Computed values

## wurtzite ZnTe in P6_3mc
MACE-MPA-0 (machine-learned potential) results
unit-cell volume: 119.7 Å³
number of formula units Z: 2

## orthorhombic HfSiZrTiO8 in Pmm2
MACE-MPA-0 (machine-learned potential) results
unit cell volume (12 atoms): 215.5 Å³

## wurtzite BAs in P6_3mc
r2SCAN meta-GGA results
cell volume V: 54.69 Å³
number of atoms in the cell: 4
volume per atom: 13.67 Å³

## monoclinic CuHgSi3P5 in C2
HSE06 hybrid DFT results
volume of the conventional unit cell: 767.2 Å³
number of formula units Z: 4

## Ca2VO4Cl in Pbcm
r2SCAN meta-GGA results
volume of the conventional unit cell: 495.0 Å³
number of formula units Z: 4

## Ti3O in Cmmm
r2SCAN meta-GGA results
cell volume V (8 atoms): 106.8 Å³

## monoclinic B2Nb2SO7 in Cm
DFT (PBE) results
volume of the conventional unit cell: 251.8 Å³
number of formula units Z: 2

## tetragonal CaAg2Ga4 in I4/mmm
BEEF-vdW results
volume of the unit cell: 287.4 Å³
number of formula units Z: 2

## monoclinic C6H9N3Se2 in P2_1
r2SCAN+D3(BJ) results
unit cell volume: 515.6 Å³
number of atoms in the cell: 40

## SiSn in Amm2
DFT-LDA results
unit cell volume: 413.0 Å³
number of formula units Z: 8

## monoclinic ordered AlGe0.5Si0.5 in Cm
PET-MAD-S 1.6 (machine-learned potential) results
cell volume V (8 atoms): 138.2 Å³

## monoclinic MgCdZn2Si2O8 in Pm
DFT (PBEsol) results
unit-cell volume (14 atoms): 133.1 Å³
volume per atom: 9.508 Å³

## monoclinic Ba2In2O5 in C2/c
r2SCAN meta-GGA results
unit cell volume: 596.5 Å³
number of formula units Z: 4

## half-Heusler MnPtSn in F-43m
DFT (PBE) results
volume of the unit cell (12 atoms): 240.7 Å³

## orthorhombic Y2MnTe7 in Cmcm
r2SCAN+rVV10 results
cell volume (Z = 4): 1214 Å³

## monoclinic La2Ag3Zn in Cm
HSE06 hybrid DFT results
cell volume V: 291.7 Å³
number of atoms in the cell: 12

## cubic PtGe in F-43m
DFT (PBE) results
volume of the unit cell: 178.1 Å³
number of formula units Z: 4

## trigonal W3VSi2C6 in P3m1
mBEEF results
unit cell volume: 139.6 Å³
number of atoms in the cell: 12

## tetragonal KCr2As2 in I4/mmm
DFT (PBE) results
unit-cell volume: 231.0 Å³
number of atoms in the cell: 10
volume per atom: 23.10 Å³

## orthorhombic FeB in Cmcm
mBEEF results
unit cell volume: 63.70 Å³
number of formula units Z: 4
volume per atom: 7.963 Å³

## rhombohedral ZnAlSbTe in R3m
r2SCAN meta-GGA results
unit cell volume (hexagonal axes): 353.8 Å³
number of formula units Z: 3
volume per atom: 29.48 Å³

## tetragonal SnCSi6 in P-42m
GFN1-xTB (tight binding) results
volume of the conventional unit cell: 157.7 Å³
number of atoms in the cell: 8

## rhombohedral Y2ScO3N in R3m
r2SCAN meta-GGA results
volume of the conventional unit cell (hexagonal axes, 21 atoms): 309.8 Å³

## Eu2YbAs2 in R-3
r2SCAN meta-GGA results
conventional cell volume (hexagonal axes): 1259 Å³
number of atoms in the cell: 45

## rhombohedral In3BP3As in R3m
HSEsol results
volume of the unit cell (hexagonal axes, 24 atoms): 533.3 Å³

## TlH in Fm-3m
DFT (PBEsol) results
unit cell volume: 135.1 Å³
number of formula units Z: 4

## cubic Ti3AuH3 in Pm-3n
r2SCAN meta-GGA results
cell volume (14 atoms): 146.3 Å³

## monoclinic Ag4Au2Sn3 in C2/m
r2SCAN meta-GGA results
unit cell volume (18 atoms): 376.6 Å³

## monoclinic HfSnPtS6 in Cm
MACE-MPA-0+D3(BJ) (machine-learned potential) results
volume of the conventional unit cell (Z = 2): 372.4 Å³

## Na2Cu2ZnTe3 in P63mc
r2SCAN meta-GGA results
volume of the unit cell: 401.3 Å³
number of atoms in the cell: 16
volume per atom: 25.08 Å³

## orthorhombic Ti6Pd5Sn in Immm
r2SCAN meta-GGA results
unit cell volume: 385.2 Å³
number of formula units Z: 2
volume per atom: 16.05 Å³

## Si2O in P63/mmc
r2SCAN+D4 results
unit cell volume (6 atoms): 105.5 Å³